compound, space group, method, result
orthorhombic perovskite NaMgF3(010)/tetragonal SrMoO4(001), -, r²SCAN+rVV10, ideal work of separation 1.18 J/m2; minimum atom–atom distance between film and substrate 2.09 Å; dipole-induced potential shift at the interface 0.32 eV
CoFeGdSi2, "I-4m2, No. 119", r2SCAN, "free-carrier plasma frequency 3.87 eV; root-mean-square Fermi velocity 4.38 ×10⁵ m/s; product of electrical resistivity ρ and carrier mean free path λ 15.2 ×10⁻¹⁶ Ω m²; ħω_p,min 3.58 eV; maximum plasma frequency 4.40 eV; ρλ product along the best axis 12.0 ×10⁻¹⁶ Ω m²"